First-principles data

Crystal  Space group  Method  Result
niobium phosphide (Nb3P2)  Pnma  r2SCAN  Nb–P nearest-neighbor distance 2.48 Å
C2 Ge1 P1 V4  P-6m2  r2SCAN  V–C nearest-neighbor distance 2.03 Å; V–P nearest-neighbor distance 2.40 Å; V–Ge nearest-neighbor distance 2.62 Å
chromium tantalum sulfide (CrTa3S6)  P6322  r2SCAN  Cr–S nearest-neighbor distance 2.43 Å; Ta–S nearest-neighbor distance 2.46 Å
double perovskite Cs2NaScBr6  -  r²SCAN+rVV10  Sc–Br nearest-neighbor distance 2.64 Å; Na–Br nearest-neighbor distance 2.85 Å; Cs–Br nearest-neighbor distance 3.88 Å
MnSbO4  Cmmm  r²SCAN+U+rVV10  Mn–O nearest-neighbor distance 1.94 Å; Sb–O nearest-neighbor distance 1.98 Å
sodium plutonium bromide (Na3PuBr6)  R3  r²SCAN+rVV10  Pu–Br nearest-neighbor distance 2.87 Å; Na–Br nearest-neighbor distance 2.89 Å
C20H18I2N2O6Pd  P-1  r²SCAN+rVV10  Pd–I nearest-neighbor distance 2.62 Å
tin telluride (Sn3Te4)  R-3m  r²SCAN+rVV10  Sn–Te nearest-neighbor distance 2.96 Å
Sr2AcNbO6  P21/c  r2SCAN  Nb–O nearest-neighbor distance 2.00 Å; Ac–O nearest-neighbor distance 2.45 Å; Sr–O nearest-neighbor distance 2.49 Å
cesium cadmium arsenide (CsCd4As3)  P4/mmm  r²SCAN+rVV10  Cd–As nearest-neighbor distance 2.70 Å; Cs–As nearest-neighbor distance 3.83 Å
Sr4PdAu3  Pmm2  r2SCAN  Pd–Au nearest-neighbor distance 2.87 Å; nearest-neighbour Au–Au distance 2.92 Å; Sr–Pd nearest-neighbor distance 3.20 Å; Sr–Au nearest-neighbor distance 3.24 Å
B2 Ca2 Rh5 Si1  P4/mbm  r2SCAN  Rh–B nearest-neighbor distance 2.21 Å; Rh–Si nearest-neighbor distance 2.60 Å; Ca–B nearest-neighbor distance 2.70 Å
copper zinc nickel oxide (Cu3ZnNi4O12)  Im-3  r²SCAN+U  Cu–O nearest-neighbor distance 1.84 Å; Ni–O nearest-neighbor distance 1.91 Å; Zn–O nearest-neighbor distance 2.51 Å
C32H22As2N4O2  P-1  r²SCAN+rVV10  C–H nearest-neighbor distance 1.08 Å; C–N nearest-neighbor distance 1.34 Å; nearest-neighbour C–C distance 1.38 Å; As–O nearest-neighbor distance 1.72 Å
magnesium iron vanadium oxide (Mg2FeV3O11)  P-1  r²SCAN+U  V–O nearest-neighbor distance 1.62 Å; Mg–O nearest-neighbor distance 1.93 Å; Fe–O nearest-neighbor distance 1.97 Å
thorium plutonium oxide (Th3PuO8)  R-3m  r2SCAN  Pu–O nearest-neighbor distance 2.35 Å; Th–O nearest-neighbor distance 2.40 Å